First-principles data

Crystal & Symmetry & Case & Theory & Remark & Result \\
\hline
Hf$_3$In$_3$Rh$_2$ & P-62m & - & DFT-r2SCAN & - & highest phonon energy 23 meV \\
YTiTaO6 & P312 & - & DFT-r2SCAN & - & formation energy -3.45 eV per atom \\
tetragonal strontium magnesium molybdenum oxide & - & (101) surface plane, terminated by a half layer of Mg over O & DFT-r2SCAN & - & outer atoms move out from slab middle (Mg) -0.45 Å \\
Ag$_2$CuMg$_4$ & R-3m & Sn-on-Mg substitution (11-fold site), 1 in 16 & DFT-r2SCAN & - & lattice constant a 4.584 Å; lattice constant c 21.99 Å; mean distance from the doped site to its 11 nearest neighbours 3.034 Å; change in volume per atom 0.292 % \\
Sc3AlN & Pm-3m & - & DFT-r2SCAN & - & net magnetic moment 0.00 μB per atom \\
ZnIn2GeN4 & I-42m & - & DFT-r2SCAN & - & lattice thermal conductivity along a at 300 K by the Boltzmann equation in r2SCAN 38.94 W/(m K); lattice thermal conductivity along b at 300 K by the Boltzmann equation in r2SCAN 38.94 W/(m K); lattice thermal conductivity along c at 300 K by the Boltzmann equation in r2SCAN 38.95 W/(m K); free path beyond which half of the heat is carried at 300 K by the Boltzmann equation in r2SCAN 204.4 nm; mean lattice thermal conductivity with one isotope of each element at 300 K by the Boltzmann equation in r2SCAN 40.29 W/(m K); share of the heat-carrying phonons' scattering that is by four-phonon collisions at 300 K by the Boltzmann equation in r2SCAN 4.3 % \\
Sb2S3 & Pnma & - & strained cells' levels (r²SCAN, without spin-orbit coupling) & - & holes' deformation potential 3.4 eV \\
FrTe$_5$UZr & Pmma & - & r²SCAN+rVV10 & - & states at the Fermi level 0.32 per eV per atom \\
Eu$_2$H$_4$Pd & Pnma & - & DFT-r2SCAN & - & hole mass (along a) 4.4 m_e; hole mass (along b) 4.8 m_e; hole mass (along c) 17 m_e \\
amorphous In50Sn27Ga14Al9 oxide & - & - & r²SCAN+rVV10 & a learned potential made the glass & density 6.25 g/cm³ \\
Te$_{0.973}$O$_{0.027}$ & P3$_1$21 & statistically disordered mixed crystal & r²SCAN+rVV10 & - & mixing energy -17.2 meV/atom; interaction parameter -0.661 eV per shared site; density 6.14 g/cm³; volume above Vegard's law 0.7 % \\
CeGdCl$_3$ & C2/m & - & r²SCAN+U & - & electron mass (along b) 16 m_e; electron mass (at 10° from the normal to the ab plane) 38 m_e \\
ScHfPtPd & F-43m & neutral Hf vacancy, 32-atom cell, from the pure elements & r²SCAN-L & doubtful: it includes the strain energy of another functional's geometry & formation energy 0.54 eV \\
Sr4CaFe2O6S2 & P-4m2 & - & DFT-r2SCAN & - & volume 16.9 Å³ per atom \\
K$_2$ZnBr$_4$ (dipotassium tetrabromozincate) & P2$_1$ & - & r²SCAN+rVV10 & - & elastic constant (C44) 7.0 GPa; elastic constant (C55) 9.3 GPa; elastic constant (C66) 4.9 GPa; elastic constant (C15) -5.8 GPa; elastic constant (C25) 0.3 GPa; elastic constant (C35) 4.5 GPa \\
zinc-blende indium(III) phosphide & - & complex of a Mg-on-In substitution and a Si-on-In substitution & DFT-HSE06 & - & net spin moment (charge 0) 0 μB \\
Cl$_5$Cs$_2$NaNbO & I4mm & - & DFT-r2SCAN & - & volume 26.9 Å³ per atom \\
Ge$_2$SSe$_2$Sn$_2$Te & Cm & at 1 GPa & rev-vdW-DF2 & - & volume 25.1 Å³ per atom \\
CaCd$_2$Cs$_2$S$_4$ & C2/m & (010) surface plane, 4.2 Å film & DFT (LDA) & - & surface ionization energy 4.57 eV \\
K3LuV2O8 & P-3m1 & - & r²SCAN shifted to the HSE06 gap & - & onset of direct absorption at 1 per μm 5.11 eV; theoretical onset above band gap 0.12 eV; onset of direct absorption at 10 per μm 5.34 eV; direct absorption at 589 nm 0.00 per μm; efficiency of an ideal solar cell 0.5 μm thick by direct absorption 0.0 % \\
Rb3TlW2S8 & P-3m1 & - & r²SCAN+rVV10 & - & mean Bader charge (Rb) 0.87 e; mean Bader charge (Tl) 0.65 e; mean Bader charge (W) 1.84 e; mean Bader charge (S) -0.87 e \\
HfMg$_{14}$Zn & P-6m2 & - & DFT-r2SCAN & - & electrons outside the atoms per formula unit 0.27 \\
Cd$_2$HgMgS$_4$ & I-42m & -0.5% biaxial strain in the (001) plane & B3LYP+SOC & - & theoretical band gap 2.45 eV \\
Mn$_2$S$_6$Te & C2/m & at 600 K & r²SCAN+rVV10 & - & frequency below which heat is carried (50%) 58 cm-1; frequency below which heat is carried (90%) 140 cm-1 \\